Computed values

Compound & Space group & System & Functional & Result \\
\hline
half-Heusler TiNiGe & F$\bar{4}$3m & - & PBEsol & lowest optical phonon at the zone centre (negative if imaginary) 245.9 cm⁻¹; mean electronic relative permittivity 21.69; mean lattice thermal conductivity at 300 K 24.60 W/(m K); mean lattice thermal conductivity at 300 K with a single isotope of each element 27.58 W/(m K); long-wavelength refractive index (mean over directions) 4.657; birefringence (extraordinary less ordinary index) 0.000 \\
SiC (silicon carbide) & P$\bar{6}$m2 & -1% isotropic strain within the (0001) plane & LDA & lowest optical phonon at the zone centre (negative if imaginary) 70.79 cm⁻¹ \\
dolomite CaMgC$_{2}$O$_{6}$ & - & under an applied pressure of 8 GPa & PBEsol & lowest optical phonon at the zone centre (negative if imaginary) 129.3 cm⁻¹ \\
Hf$_{2}$ZrCN$_{2}$ & P3m1 & - & PET-OMat-S (machine-learned potential) & lowest optical phonon at the zone centre (negative if imaginary) 93.09 cm⁻¹ \\
HfPtS$_{4}$ & P2/m & -1% isotropic strain within the (100) plane & vdW-DF-C09 & lowest optical phonon at the zone centre (negative if imaginary) -85.76 cm⁻¹ \\
vacancy-ordered double perovskite Cs2SnCl6 & Fm-3m & - & PBEsol & lowest optical phonon at the zone centre (negative if imaginary) 46.31 cm⁻¹ \\
B2 ruthenium monosilicide & - & uniaxial [110] strain of +1.5% & PET-OMAD-S (machine-learned potential) & lowest optical phonon at the zone centre (negative if imaginary) 209.1 cm⁻¹ \\
wurtzite GaN & P63mc & - & revPBE & lowest optical phonon at the zone centre (negative if imaginary) 126.9 cm⁻¹ \\
rock-salt HfC & Fm-3m & +3% shear strain between [001] and [110] & r2SCAN & lowest optical phonon at the zone centre (negative if imaginary) 409.8 cm⁻¹ \\
delafossite silver indium oxide & R$\bar{3}$m & under an applied pressure of 10 GPa & PBEsol & lowest optical phonon at the zone centre (negative if imaginary) 78.20 cm⁻¹ \\
LiBSiO$_{4}$ & I$\bar{4}$ & - & PBEsol & lowest optical phonon at the zone centre (negative if imaginary) 259.7 cm⁻¹; mean lattice thermal conductivity at 300 K 25.09 W/(m K); lattice thermal conductivity across the c axis at 300 K 25.86 W/(m K); lattice thermal conductivity along the c axis at 300 K 23.55 W/(m K); mean lattice thermal conductivity at 300 K with a single isotope of each element 25.58 W/(m K) \\
IrAgCu$_{2}$ & I$\bar{4}$m2 & - & r2SCAN & lowest optical phonon at the zone centre (negative if imaginary) 123.3 cm⁻¹ \\